First-principles data

Experiment gives ZnTe (zincblende, F-43m) a refractive index of 3.06 (single crystal, at 589 nm, 298 K). HSEsol, of the electrons alone, at long wavelengths gives wurtzite ZnTe [P63mc] a birefringence of 0.027 and a refractive index of 2.705.
HSE06, of the electrons alone, at long wavelengths gives Na3Li3Lu4O9 [R3m] a birefringence of 0.160 and a refractive index of 1.788.
r2SCAN, of the electrons alone, at long wavelengths predicts that CaRh2O4 [Pnma] has a birefringence of 0.180 and a refractive index of 2.804.
PBE0, of the electrons alone, at long wavelengths gives ilmenite-type ZnTiO3 [R-3] a birefringence of 0.196 and a refractive index of 2.178.